Calculations on MnAg2SiSe4 (Pmn2_1) with r2SCAN+rVV10 yield a rms displacement along one axis at 298 K (Ag) of 0.203 Å, a rms displacement along one axis at 298 K (Mn) of 0.154 Å, a rms displacement along one axis at 298 K (Si) of 0.118 Å and a rms displacement along one axis at 298 K (Se) of 0.143 Å.